Calculated properties

Al₂AuPd [P4/mmm]
functional: r2SCAN
energy above hull: 75 meV/atom
cohesive energy: 4.27 eV/atom
states at Fermi level: 0.21 per eV per atom
unenhanced Sommerfeld coefficient: 1.96 mJ/(mol K²)
density: 9.85 g/cm³
formation energy with spin-orbit coupling: -0.607 eV/atom

Rh₅SiSn [P4/mmm]
functional: r2SCAN
energy above hull: 86 meV/atom
cohesive energy: 5.42 eV/atom
states at Fermi level: 0.72 per eV per atom
unenhanced Sommerfeld coefficient: 11.83 mJ/(mol K²)
density: 10.55 g/cm³
formation energy with spin-orbit coupling: -0.396 eV/atom